| Compound | Symmetry | System | Method | Computed band gap [eV] |
|---|---|---|---|---|
| Ca4YO(BO3)3 | Cm | - | hybrid DFT (HSE06) | 6.25 |
| Co3Zn2B2 | Cmmm | AFM stacking of FM (100) layers | DFT (PBEsol) | 0.00 |
| Sr(InxY1−x)2O4 (x = 0.125) | Pnma | random solid solution | hybrid DFT (HSE06) | 5.25 |
| Bi8In7AlO24 | P1 | - | r2SCANh | 4.14 |
| C8H14O10S2 | P21 | - | hybrid DFT (HSE06) | 6.26 |
| YCuZn | P-62m | (10-10) facet, film 12.2 angstroms in thickness | vdW-DF2 | 0.00 |
| Ca2Pt6B | Fm-3m | - | DFT (r2SCAN) | 0.00 |
| K2U2TiSe6 | C2/m | - | r2SCAN+rVV10 | 0.00 |